CoNi2Pt (I-4m2)
functional: r²SCAN
heat of formation: -0.09 eV atom⁻¹

BaAg2Ga5 intermetallic (Immm)
functional: r²SCAN
minimum Ag–Ga interatomic distance: 2.57 Å
minimum Ba–Ag interatomic distance: 3.46 Å